DFT results

MS1 gives In<sub>3</sub>Al<sub>4</sub>P<sub>4</sub>As<sub>3</sub> in R3m, no. 160 a calculated E<sub>g</sub> (direct) of 1.309 eV.